Compound  Space group  Theory  Result
CIn4S2Si  I-42m, No. 121  PBE0+SOC  volume of the conventional unit cell (Z = 2) 378.2 Å³
Ge6Ta2W  C222, No. 21  MACE-MPA-0 (machine-learned potential)  volume of the conventional unit cell 286.0 Å³; number of atoms in the cell 18
CuMgScZn  F-43m, No. 216  DFT-r2SCAN  volume of the conventional unit cell (Z = 4) 266.7 Å³
ordered Mg0.5Cd0.5Se0.5S0.5  Pca21, No. 29  DFT-r2SCAN  volume of the conventional unit cell (16 atoms) 409.8 Å³; volume per atom 25.61 Å³
Ru2Si2Zr  I4/mmm, No. 139  MS-PBEl  volume of the conventional unit cell 155.1 Å³; number of formula units Z 2
Au6CuZn8  R-3, No. 148  DFT-r2SCAN  volume of the conventional unit cell (hexagonal axes, 45 atoms) 767.7 Å³
IrO2  Pa-3  DFT-HSE06  volume of the conventional unit cell (12 atoms) 114.2 Å³
As2Na3SbSr3  P-62m, No. 189  DFT-HSE06  volume of the conventional unit cell 256.9 Å³; number of formula units Z 1
Ag2Al2Au3Cu2  P3m1, No. 156  EAM (force field)  volume of the conventional unit cell 144.9 Å³; number of formula units Z 1
SrAgZnSn2  I-4m2  DFT-r2SCAN  volume of the conventional unit cell (10 atoms) 251.2 Å³; volume per atom 25.12 Å³
MoTi4  I4/m, No. 87  DFT-HSE06  volume of the conventional unit cell (10 atoms) 168.7 Å³
Cd2Zn3Se5  I-4m2  DFT-r2SCAN  volume of the conventional unit cell 500.8 Å³; number of atoms in the cell 20
AgInSiTe4  Cmcm  r2SCAN+rVV10  volume of the conventional unit cell 868.3 Å³; number of atoms in the cell 28
ordered Si0.875Ge0.125  P-43m, No. 215  DFT (LDA)  volume of the conventional unit cell (8 atoms) 158.5 Å³; volume per atom 19.81 Å³
CdIn2Te4  C2  PET-MAD-S 1.6 (machine-learned potential)  volume of the conventional unit cell (14 atoms) 506.7 Å³
LaSbTe  Pnma  DFT-PBE  volume of the conventional unit cell 382.3 Å³; number of formula units Z 4
Tb2PtSn  P21/m  DFT-r2SCAN  volume of the conventional unit cell (8 atoms) 201.8 Å³
Sr3Au4Cu2  C2/m  DFT-r2SCAN  volume of the conventional unit cell (18 atoms) 438.6 Å³
H2O12Si4Zn3  P-1, No. 2  r2SCAN+rVV10  volume of the conventional unit cell (Z = 1) 224.7 Å³
OPo2S3  Pn-3m, No. 224  DFT (LDA)  volume of the conventional unit cell (Z = 2) 260.6 Å³
Co3Ge3KLa  P4/nmm, No. 129  r2SCAN+rVV10  volume of the conventional unit cell (16 atoms) 341.1 Å³
hcp Pt  P63/mmc  PET-OMat-S (machine-learned potential)  volume of the conventional unit cell 31.46 Å³; number of atoms in the cell 2
Pt3In2Sb  P212121  r2SCAN+rVV10  volume of the conventional unit cell (Z = 4) 459.6 Å³
YPt2Si2  I4/mmm  PET-OMat-S (machine-learned potential)  volume of the conventional unit cell (10 atoms) 172.8 Å³
C3Pb2Si3Sn2  R3m, No. 160  DFT-PBE  volume of the conventional unit cell (hexagonal axes, 30 atoms) 574.9 Å³; volume per atom 19.16 Å³
ordered ZnS0.25Se0.5Te0.25  Pmm2, No. 25  HISS  volume of the conventional unit cell (8 atoms) 185.9 Å³
AlPd  Pnma, No. 62  DFT-r2SCAN  volume of the conventional unit cell 114.9 Å³; number of formula units Z 4
AgSmS2  R-3m  MACE-MPA-0 (machine-learned potential)  volume of the conventional unit cell (hexagonal axes, 12 atoms) 268.0 Å³
Al4GeS10Zr  Amm2, No. 38  DFT-PBEsol  volume of the conventional unit cell (Z = 2) 655.9 Å³
α-MnNaO2  C2/m, No. 12  r2SCAN+U  volume of the conventional unit cell (8 atoms) 86.32 Å³
CdFO3Ta  P21/m, No. 11  DFT-r2SCAN  volume of the conventional unit cell 165.5 Å³; number of atoms in the cell 12; volume per atom 13.79 Å³
AuCuIn4  I422, No. 97  DFT-r2SCAN  volume of the conventional unit cell 250.4 Å³; number of formula units Z 2